{"compound": "monoclinic GeO4Pt", "space_group": "P2/m, no. 10", "method": "r2SCAN", "unit cell volume [Å³]": 60.84, "number of formula units Z": 1}
{"compound": "hexagonal Al6CoPt", "space_group": "P-6m2, no. 187", "method": "PBE", "unit cell volume [Å³]": 121.1, "number of atoms in the cell": 8, "volume per atom [Å³]": 15.13}
{"compound": "tetragonal LaO4OsRb", "space_group": "P4/nmm, no. 129", "method": "r2SCAN", "unit cell volume [Å³]": 215.2, "number of atoms in the cell": 14}
{"compound": "Pb2TeS", "space_group": "P4/mmm", "method": "TPSS", "unit cell volume [Å³]": 124.4, "number of atoms in the cell": 4}
{"compound": "orthorhombic MoN4Sr3", "space_group": "Pbca, no. 61", "method": "r2SCAN", "unit cell volume [Å³]": 1181, "number of atoms in the cell": 64, "volume per atom [Å³]": 18.46}
{"compound": "trigonal Au2Zn3", "space_group": "P-3m1, no. 164", "method": "PBEsol", "unit cell volume (Z = 1) [Å³]": 84.50, "volume per atom [Å³]": 16.90}
{"compound": "TiSiO4", "space_group": "Fmmm", "method": "rigid-ion Morse (force field)", "unit cell volume [Å³]": 996.5, "number of atoms in the cell": 48, "volume per atom [Å³]": 20.76}
{"compound": "monoclinic Mg3Se4Zn", "space_group": "Cm, no. 8", "method": "PBEsol+U", "unit cell volume [Å³]": 401.0, "number of formula units Z": 2}